DFT (PBEsol) gives the actinium magnesium zirconium oxide Ac₂MgZrO₆ (P2₁/c) a high-frequency relative permittivity of 4.81, a min. optical phonon freq. (Γ point) of 51 1/cm, a top of the phonon spectrum at Γ with the LO–TO correction applied of 748 1/cm and an average polar-mode frequency ⟨ω⟩ of 104 1/cm.